Simulation summary

Li₂CN₂ (I4/mmm, No. 139), +3.6% shear strain between [100] and [001] by PBEsol → frequency of the lowest Γ-point optical mode (negative values denote imaginary frequencies) 284.8 cm-1, lattice contribution to the thermal conductivity normal to the c axis at 300 K 16.77 W/(m·K)
AgCuIn₂ (P3m1, No. 156) by WC → DOS near EF (about ±0.2 eV) 0.360 states/eV per atom
Cd₂PCl, atomically thin sheet, two layers, parallel, Cd over a hollow by SevenNet-0+D3(BJ) (machine-learned potential) → bilayer binding energy 0.187 J/m^2
antiperovskite Ag₃SBr by HSE06 → calculated smallest direct band-gap energy Eg,dir 2.87 eV